Formula  Symmetry  Method  Remark  Result
NbSbO4  P-1  r2SCAN meta-GGA  -  M_tot per f.u. 0.00 Bohr magnetons
Ca₃Mn₂O₅  #71  HSE06 hybrid DFT  another spin order may be lower  magnetic moment per formula unit 6.82 μB
HgCrO₃  #127  PBE+U  another spin order may be lower  net magnetic moment 2.0 μB/formula unit
Mo₃Fe₃AlGe  #6  SCAN  another spin order may be lower  magnetic moment 6.87 μB per formula unit
CrF₄  #15  r2SCAN+U+rVV10  -  magnetic moment per formula unit 0.00 μB
MnFeCo₂Ge₂  #26  r2SCAN meta-GGA  another spin order may be lower  total spin moment per formula unit 6.83 μB
FeCoB2  Pmn21  WC  -  magnetic moment 1.14 μB/formula unit
ZnTiN₂  #156  HSE06 hybrid DFT  -  M_tot per f.u. 0.00 Bohr magnetons
TlCaBr₃  #63  r2SCAN+rVV10  -  magnetic moment 0.00 μB per formula unit
Hf5ZrCo4  P4/mmm  r2SCAN meta-GGA  another spin order may be lower  net magnetic moment 3.81 μB per formula unit
GdRh2Zn  P4/mmm  r2SCAN meta-GGA  the magnetic order is undecided  total magnetic moment 0.00 μB/formula unit
Ba2Pd4GaSn  Pmm2  GGA-PBEsol  -  magnetic moment per formula unit 0.00 μB
CaBe2N2  I4/mcm  r2SCAN meta-GGA  -  magnetic moment per formula unit 0.00 μB
Cr₂Pt₉Cu  #123  vdW-DF2  another spin order may be lower  total spin moment 4.63 μB/formula unit
SrRuFeGe₂  #119  r2SCAN meta-GGA  -  net moment 2.38 μB/formula unit
K5Co3O8  P1  r2SCAN+U  -  magnetic moment 0.00 μB per formula unit